Formula & Space group & Method & Sommerfeld coefficient γ [mJ/(mol K²)] \\
\hline
LuCu$_4$Ag & F$\bar{4}$3m, cubic & PBEsol with the coupling to phonons & 10.72 \\